Calculated properties

crystal  symmetry  system  method  remark  result  lab value
Ba2Bi2O5  P4/mmm, no. 123  -  DFT (r2SCAN)  -  ε″ (interband, 0.5 eV) 0.06; ε″ (interband, 0.75 eV) 1.6; ε″ (interband, 1 eV) 1.1; ε″ (interband, 1.25 eV) 0.94; ε″ (interband, 1.5 eV) 0.97; ε″ (interband, 2 eV) 3.5  -
Ba5Ru2O9(O2)  C2/c, no. 15  -  hybrid DFT (HSE06)  -  calculated Eg (direct) 2.72 eV  -
amorphous Al60Zr40 oxide  -  -  r2SCAN+rVV10  a learned potential made the glass  Cahill-Pohl minimum thermal conductivity at room temperature 1.3 W/(m K); Cahill-Pohl minimum thermal conductivity at high temperature 1.6 W/(m K); longitudinal acoustic velocity 6.88 km s⁻¹; transverse sound velocity vt 3.71 km s⁻¹  -
Nb2Sn3S10  C2/m  sheet, 1 layer  rev-vdW-DF2  -  calculated bandgap energy 0.4 eV  -
Ag2ZnSn  I-4m2, no. 119  -  DFT-PBEsol  -  DOS within ~0.2 eV of EF 0.330 states/eV per atom; avg. Fermi velocity vF 10.56 10⁵ m/s; isotropic shear modulus μ (Hill approximation) 10.28 GPa; polycrystalline Young's modulus (Hill) 29.72 GPa; elastic stiffness constant C11 115.9 GPa; elastic stiffness constant C12 82.97 GPa  -
Sc2NbWC3H  R3m, no. 160  -  DFT (r2SCAN)  -  net magnetization 0.0 μB per atom  -
rutile SnO2  P42/mnm, no. 136  calcium-for-tin substitution (Ca_Sn), sublattice concentration 1/8  optB86b-vdW  -  calculated largest gap near EF 1.394 eV; calculated E_gap (HOMO-LUMO) 0.000 eV  undoped SnO2 (rutile, P42/mnm): band gap 3.5 eV
YTaIr2Sb2 (100)  Pmn21, no. 31  11.2 Å slab  hybrid DFT (HSE06)  -  CBM depth below vacuum 3.8 eV  -
Ti2CuN  Cmcm  -  DFT (r2SCAN)  -  resistivity–mean free path product along the worst axis 28.5 ×10⁻¹⁶ Ω m²  -
melt-quenched amorphous Si-Al-O-N (cation ratio Si:Al = 73:27, N/(N+O) = 0.62)  -  -  r2SCAN+rVV10  a learned potential made the glass  Cahill-Pohl minimum thermal conductivity at room temperature 1.5 W/(m K); Cahill-Pohl minimum thermal conductivity at high temperature 2.0 W/(m K); longitudinal acoustic velocity 8.59 km s⁻¹; transverse sound velocity vt 5.00 km s⁻¹  -
W2Se3Te  P3m1, no. 156  biaxially strained by +3% in the (0001) plane  r2SCAN+rVV10  -  strain energy per atom 25.19 meV per atom; half-trace of the in-plane stress tensor (compression negative) 5.896 GPa  -
NaSr2SbO  P4/mmm, no. 123  -  r2SCAN+rVV10  -  effective hole mass parallel to the ab plane 0.69 m_e; c-axis hole effective mass 0.083 m_e  -